DFT results

formula, symmetry, functional, frequency of the lowest Γ-point optical mode (negative values denote imaginary frequencies) [cm-1]
tetragonal SrMgHgN2, I4mm, vdW-DF-cx, -131.1